Formula	Space group	Case	Theory	Remark	E_f [eV per atom]	measured
Co7Ge	Im-3m	-	r2SCAN	-	-0.01	-
WCs₂O₂F₄	Cm, monoclinic	-	r2SCAN	-	-2.91	-
AgCuMgCa₃	I4/mmm, tetragonal	-	LDA	-	-0.15	-
Zn₂₄Hg₇MgSe₃₂	Cm, monoclinic	-	HSEsol	-	-0.75	-
Cr₃VB₈	Cm, monoclinic	-	r2SCAN	-	-0.42	-
CaI₂Cl₄	Imma, orthorhombic	-	HSEsol	-	-1.13	-
LiPdInF6	P42nm	-	r2SCAN	-	-2.42	-
Au₂U	Cmmm, orthorhombic	-	PET-OMat-S (machine-learned potential)	-	-0.32	-
ZrNb3C4	Pm-3m	-	r2SCAN	-	-0.72	-
Ba5Zn6	Cmmm	-	revTPSS	-	-0.07	-
ZrH2Cl6	C2/c	-	r2SCAN+rVV10	-	-1.47	-
Ga₂In₄Sb₅P	C2, monoclinic	-	r2SCAN+D4+SOC	doubtful: it includes the strain energy of another functional's geometry	-0.01	-
In₄Pd₃	C2/m, monoclinic	-	MS-B86bl	doubtful: it includes the strain energy of another functional's geometry	-0.44	-
In₆Se₇	P2₁/m, monoclinic	-	r2SCAN+rVV10	-	-0.65	-
Mg2Ru2P	P4/mbm	-	PET-OMAD-S (machine-learned potential)	-	-0.41	-
ZrHf₃Sc₂C₃N₃	P3m1, trigonal	-	r2SCAN	-	-1.61	-
NbTaAg₆Te₈	P4̄m2, tetragonal	-	r2SCAN+rVV10	-	-0.23	-
In2B3Sb5	R3m	-	PET-OMAD-S (machine-learned potential)	-	0.38	-
Lu₂Sr₂O₅	Pbam, orthorhombic	-	r2SCAN	-	-3.43	-
C₁₀H₁₄N₈O₅	Pmmn, orthorhombic	-	r2SCAN+rVV10	-	-0.42	-
Tl₂BeGeTe₄	Fmm2, orthorhombic	-	PBEsol	-	-0.17	-
Tl₂O	P3̄m1, trigonal	-	r2SCAN	-	-0.66	Tl2O (R-3m): formation enthalpy = -178.7 kJ/mol (298 K)
Al₈Mn₄Hf	I4/mmm, tetragonal	-	r2SCAN	-	-0.32	-
ZnTa1.5Sb0.5O6	P42/mnm	random alloy	r2SCAN	-	-2.49	-